| Compound | Space group | Case | Method | Softest optical mode frequency at q = 0 (negative if unstable) [cm⁻¹] |
|---|---|---|---|---|
| TaPd2 intermetallic | Immm | biaxial ε∥ = -2.25%, (100) plane | hybrid DFT (HSE06) | 122.1 |